Calculations on Cs3RbAuBr3 (Amm2) with hybrid DFT (HSE06) (remark: doubtful: it includes the strain energy of another functional's geometry) yield an energy of mixing from Cs4AuBr3 and Rb4AuBr3 in the Cmmm structure of 3.328 meV/atom.